Simulation summary

| formula | space group | functional | result |
|---|---|---|---|
| Y3Co2Au | P4/mmm | r2SCAN | principal component of the electric field gradient at the cobalt site 0.90 ×10²¹ V/m²; EFG asymmetry parameter η at the Co site 0.00; Co quadrupolar coupling constant C_Q (absolute value) 9.15 MHz; max. NQR freq. (Co) 1.96 MHz |
| RbBS3 | P21/c | r2SCAN | principal component of the electric field gradient at the rubidium site 2.48 ×10²¹ V/m²; EFG asymmetry parameter η at the Rb site 0.82; Rb quadrupolar coupling constant C_Q (absolute value) 8.00 MHz; max. NQR freq. (Rb) 4.42 MHz; principal component of the electric field gradient at the boron site -0.39 ×10²¹ V/m²; EFG asymmetry parameter η at the B site 0.06 |
| Ti12InSn3 | Pmmm | r2SCAN | principal component of the electric field gradient at the indium site -0.09 ×10²¹ V/m²; EFG asymmetry parameter η at the In site 0.25; In quadrupolar coupling constant C_Q (absolute value) 1.66 MHz; max. NQR freq. (In) 0.275 MHz |
| SrHfTaIr2 | I-4m2 | r2SCAN | principal component of the electric field gradient at the strontium site 4.42 ×10²¹ V/m²; EFG asymmetry parameter η at the Sr site 0.00; Sr quadrupolar coupling constant C_Q (absolute value) 32.6 MHz; max. NQR freq. (Sr) 5.43 MHz; EFG asymmetry parameter η at the Hf site 0.00 |
| ordered TlI0.2Br0.8 | I4/mmm | r2SCAN+rVV10 | principal component of the electric field gradient at the iodine site 0.82 ×10²¹ V/m²; EFG asymmetry parameter η at the I site 0.00; I quadrupolar coupling constant C_Q (absolute value) 13.7 MHz; max. NQR freq. (I) 4.10 MHz |
| C11H14Cl2O | P21 | r2SCAN+rVV10 | principal component of the electric field gradient at the oxygen site -17.8 ×10²¹ V/m²; EFG asymmetry parameter η at the O site 0.25; O quadrupolar coupling constant C_Q (absolute value) 11.0 MHz; max. NQR freq. (O) 3.27 MHz |
| BaAu3In4 | P4/mmm | r2SCAN | principal component of the electric field gradient at the barium site 8.17 ×10²¹ V/m²; EFG asymmetry parameter η at the Ba site 0.00; Ba quadrupolar coupling constant C_Q (absolute value) 46.6 MHz; max. NQR freq. (Ba) 23.3 MHz; principal component of the electric field gradient at the indium site 3.77 ×10²¹ V/m²; EFG asymmetry parameter η at the In site 0.90 |
| CaRhIrGe2 | I-4m2 | r2SCAN | principal component of the electric field gradient at the germanium site 4.21 ×10²¹ V/m²; EFG asymmetry parameter η at the Ge site 0.47; Ge quadrupolar coupling constant C_Q (absolute value) 19.9 MHz; max. NQR freq. (Ge) 3.26 MHz |